| Compound | Space group | System | Theory | Remark | Result |
|---|---|---|---|---|---|
| Au-In-Ga compound Au₂In₃Ga₉ | Immm, No. 71 | - | r²SCAN | - | Au 5d contribution to N(E_F) in states per eV per Au atom 0.095; In 5s contribution to N(E_F) in states per eV per In atom 0.16; In 5p contribution to N(E_F) in states per eV per In atom 0.23; Ga 4s contribution to N(E_F) in states per eV per Ga atom 0.079; Ga 4p contribution to N(E_F) in states per eV per Ga atom 0.28 |
| Fe-Cu-Zn compound Fe₄CuZn₄ | I4/mmm, No. 139 | - | r²SCAN | - | volumetric mass density 8.07 g/cm3 |
| Pt-Ag compound PtAg₈ | I4/mmm, No. 139 | - | r²SCAN | - | modulus of rigidity 35.6 GPa; Young modulus 96.9 GPa; lateral contraction ratio ν 0.36; volumetric mass density 11.5 g/cm3; bulk modulus of elasticity 117 GPa; universal elastic anisotropy index 1.2 |
| KNaSrCaCl6 | R3 | - | r²SCAN | - | heat of formation -2.50 eV/atom |
| potassium indium sulfide (K₄In₂S₅) | P1̄, No. 2 | - | r²SCAN+rVV10 | - | occupied S 3p band centre relative to the VBM -1.30 eV |
| magnesium gallium aluminum oxide (MgGaAlO₄) | P4₁22, No. 91 | - | r²SCAN | - | maximum longitudinal piezoelectric coefficient e_33* 0.00 C/m²; maximum longitudinal piezoelectric strain coefficient 0.0 pC/N; highest piezoelectric d constant for shear deformation 0.0 pC/N; unsigned hydrostatic piezo coefficient d_h 0.0 pC/N; max. longitudinal piezo voltage constant g 0.0 mV m/N; maximum thickness-mode electromechanical coupling coefficient k_t² 0.0 % |
| cesium silver arsenide (Cs₅AgAs₂) | R3̄m, No. 166 | - | r²SCAN+rVV10 | - | basal-plane hole effective mass 1.1 mₑ; m*_h,∥c 0.85 mₑ |
| iridium silicide (Ir₂Si) | Fm3̄m, No. 225 | - | r²SCAN | - | modulus of rigidity 68 GPa; Young modulus 188 GPa |
| Pd-Cu-Au-In compound Pd₃Cu₂AuIn₆ | R3̄, No. 148 | - | LDA | - | heat of formation -0.19 eV/atom |
| NaCuTiS3 | Pnma | - | r²SCAN+SOC | The undoped crystal's own electrons and holes change the coefficient by 10 μV/K or more up to 10¹⁸ per cm³ at 300 K, up to 10²⁰ at 600 K and up to 10²⁰ at 900 K, and the second set's often at heavier doping and lower temperature too. Those values hang on the gap, and on giving electrons and holes the same relaxation time. r2SCAN usually makes a gap too narrow. HSE06 gives these bands a gap of 0.96 eV | intrinsic σ/τ at 300 K 0.021 ×10¹⁸ per Ω m s; intrinsic σ/τ at 600 K 0.74 ×10¹⁸ per Ω m s; intrinsic σ/τ at 900 K 2.6 ×10¹⁸ per Ω m s |
| B2 SmRh(111)/orthorhombic GeS(100) interface | - | - | r²SCAN+rVV10 | - | minimum interfacial distance 2.40 Å; interface dipole (ID) -0.34 eV |
| strontium europium rhodium oxide (Sr₃EuRhO₆) | R3̄c, No. 167 | (101̄1) surface plane, terminated by O over SrEu, from the bulk band edges | r²SCAN | - | surface ionization potential (IP) 2.67 eV |
| Ca-Nd-Co compound CaNdCo₂ | R3m, No. 160 | double counting: fixed, kelvin: 600 | PBEsol+DMFT at 600 K with a fixed double counting | 4f levels left out | DMFT magnetic-ion character of the band-edge states (lesser of the two edge values, 0 if there is no gap or a broad band defines it) 0.00 % |
| anhydrous magnesium sulfate | Pnma, No. 62 | missing O atom, Wyckoff position 8d at (0.12, 0.07, 0.34) | r²SCAN with HSE06 band edges | further charges may be stable | 0–0 transition energy for electron capture starting from charge state +2 5.76 eV; Franck–Condon relaxation energy on electron trapping by the +2 charge state 4.48 eV; mean phonon energy E_ph for capture of an electron by the +2 charge state 39 meV; lower limit on the Huang–Rhys factor for electron capture by a center of charge +2 114.9; classical ΔE_b for nonradiative electron capture at charge +2 0.09 eV; peak photon energy emitted if electron capture by the +2 charge state is radiative 1.28 eV |
| calcium tin selenide (CaSn₂Se₃) | Immm, No. 71 | - | r²SCAN+rVV10 and r²SCAN | - | wavenumber ν̃ of the most intense IR line 1 cm⁻¹; integrated intensity of the strongest infrared absorption band 1458 km/mol; total infrared absorption intensity 3780 km/mol; highest polar LO phonon frequency 219 cm⁻¹ |
| SrEu(CN₂)Br₂ | Cm, No. 8 | - | r²SCAN | - | energy above the convex hull 1 meV atom⁻¹; atomization energy per atom 5.00 eV/atom; volumetric mass density 4.59 g/cm3 |
| Fe-Rh-Al compound FeRh₂Al₃ | P4/mmm, No. 123 | double counting: fixed, bands: r2scan, kelvin: 600 | r²SCAN+DMFT at 600 K with a fixed double counting | - | DMFT magnetic-ion character of the band-edge states (lesser of the two edge values, 0 if there is no gap or a broad band defines it) 0.00 % |
| Ca2PdAuP2 | P-6m2 | - | r²SCAN | - | L* value 68; CIE 1976 a* coordinate -3; colour coordinate b* -2; C* 4 |
| BaZrGe₂O₇ | C2, No. 5 | - | r²SCAN | - | modulus of rigidity 50.5 GPa; Young modulus 131 GPa; lateral contraction ratio ν 0.30; volumetric mass density 5.05 g/cm3; bulk modulus of elasticity 102 GPa; universal elastic anisotropy index 1.9 |
| beryllium cadmium telluride (Be₄CdTe₅) | P3m1, No. 156 | - | PBEsol | - | heat of formation -0.29 eV/atom |
| Ca2Zn12Ga5 | R-3m | - | r²SCAN | - | bare plasma frequency ω_pl 4.69 eV; rms band velocity at the Fermi level 8.21 ×10⁵ m/s; ρ_0 × λ 19.4 ×10⁻¹⁶ Ω m²; plasma frequency along the direction where it is lowest 4.40 eV; largest principal value of ω_p 4.83 eV; ρ_0λ along the best axis 17.9 ×10⁻¹⁶ Ω m² |
| W-Mo compound WMo₂ | P1̄, No. 2 | - | r²SCAN | - | volume 15.8 Å³/atom |
| Ta-Ni-Ru-Ir compound TaNiRuIr | Pmmm, No. 47 | - | r²SCAN | - | modulus of rigidity 158 GPa; Young modulus 401 GPa; lateral contraction ratio ν 0.27; volumetric mass density 16 g/cm3; bulk modulus of elasticity 295 GPa; universal elastic anisotropy index 0.56 |
| CuBO₂ | I4̄2d, No. 122 | B-site Si | r²SCAN with HSE06 band edges | further charges may be stable | transition level (+/−) above E_v 2.75 eV; transition level (+/−) below E_c 0.16 eV |
| scandium tungsten boride (ScWB₄) | Immm, No. 71 | - | r²SCAN | - | L* value 78; CIE 1976 a* coordinate -5; colour coordinate b* 2; C* 5 |
| C₆H₉ClN₂O₂ | C2/c, No. 15 | - | r²SCAN+rVV10 | - | energy offset between the first and second valence bands 0.00 eV |
| AuS | C2/m | - | r²SCAN+rVV10 | - | incompressibility 38 GPa |
| copper tantalum vanadium sulfide (Cu₆TaVS₈) | P4̄m2, No. 115 | at a temperature of 600 K | r²SCAN | - | frequency at 50% cumulative lattice thermal conductivity 35 cm⁻¹; frequency at 90% cumulative lattice thermal conductivity 63 cm⁻¹ |
| neodymium beryllium oxide (Nd₂BeO₄) | P2₁/c, No. 14 | temperature: 300 | r²SCAN | - | phonon thermal conductivity along the c axis at 300 K from r2SCAN Boltzmann transport calculations 3.32 W/(m K) |
| calcium magnesium phosphide (CaMg₂P₂) | P3̄m1, No. 164 | at a temperature of 600 K | r²SCAN | - | third-order anharmonic force in classically sampled thermal configurations as a percent of the harmonic force 25; percentage of the inverse lifetime of heat-carrying phonons due to four-phonon collisions 11; percentage of κ_lat carried by phonon coherences 5 |
| Mg4HgS5 | R3m | - | r²SCAN | signs depend on the cell's orientation | piezoelectric stress coefficient e15 0.18 C/m²; piezoelectric stress coefficient e22 0.33 C/m²; piezoelectric stress coefficient e31 0.19 C/m²; piezoelectric stress coefficient e33 -0.40 C/m² |
| magnesium beryllium sulfide (MgBe₂S₃) | Cc, No. 9 | Mg-site Li | r²SCAN with HSE06 band edges | - | acceptor level (0/−) above E_v 0.97 eV; acceptor level (0/−) below E_c 3.14 eV |